Computed values

Crystal	Symmetry	Theory	Remark	Result
Y2CoGe2O8	P1, triclinic	PBE+U	-	unit cell volume (Z = 2) 316.4 Å³; volume per atom 12.17 Å³
MgMnO2	R-3m, rhombohedral	PBEsol	not the ground state	unit cell volume (hexagonal axes, 12 atoms) 122.3 Å³